Simulation summary

Crystal, Space group, Method, Energy above the hull (EAH) [meV atom⁻¹], E_coh per atom [eV atom⁻¹], ρ_calc [g cm⁻³], Formation energy E_f calculated with spin–orbit coupling (SOC) [eV atom⁻¹]
NaTlO2, R-3m, DFT (r2SCAN), 0.0, 3.42, 8.02, -1.189